crystal & symmetry & system & theory & remark & result \\
\hline
CuAu-I ordered In$_{0.5}$Ga$_{0.5}$As & - & Si incorporated on the Ga sublattice paired with a missing Ga atom (Si$_\text{Ga}$–v$_\text{Ga}$), alloy in an ordered configuration & HSE & Si_Ga–v_Ga(-2) can rearrange into a lower defect; Si_Ga–v_Ga can rearrange into a lower defect; shallow levels aren't counted & most negative thermodynamically stable charge state -2 e \\
AlZr$_{4}$N$_{3}$ & P6$_{3}$/mmc & - & r²SCAN & - & theoretical bandgap 0.00 eV \\
MnNiIr2 & I-4m2 & - & r²SCAN & - & average net Bader charge per Mn atom 0.92 e; average net Bader charge per Ni atom 0.13 e; average net Bader charge per Ir atom -0.53 e \\
X2-Y2SiO5 & C2/c & Zr on Y's site, site 8f at 0.14 0.12 0.84 & HSE & - & ZPL energy for hole capture by the 0 charge state 5.43 eV; relaxation energy for hole capture in charge state 0 1.23 eV; average phonon energy ⟨ħω⟩ for hole trapping at a defect of charge 0 72 meV; lower limit of the Huang-Rhys parameter for hole capture at q = 0 17.1; classical activation energy for non-radiative capture of a hole by the defect with charge 0 3.57 eV; luminescence peak if a centre of charge 0 captures a hole radiatively 4.20 eV \\
stannite-type Cu$_{2}$CdGeTe$_{4}$ & - & at 1 GPa & r2SCAN0 & doubtful & theoretical lowest direct bandgap 1.504 eV \\
orthorhombic lanthanum ytterbium oxide & Pnma & T/K = 300 & r²SCAN & - & frequency at 50% cumulative lattice thermal conductivity 45 cm^-1; frequency at 90% cumulative lattice thermal conductivity 163 cm^-1 \\
Zr$_{2}$FePtAs$_{2}$ & I$\bar{4}$2d & - & r²SCAN & - & mean atomic volume 18.0 Å3/atom \\
Ba$_{2}$Cu$_{3}$Al$_{5}$ & Ibam & - & r²SCAN & - & principal component of the electric field gradient at the barium site 1.14 ×10²¹ V/m²; η$_{Q}$(Ba) 0.01; absolute value of the nuclear quadrupole coupling constant of barium 6.52 MHz; Ba NQR frequency ν$_{NQR}$ (highest line) 3.26 MHz \\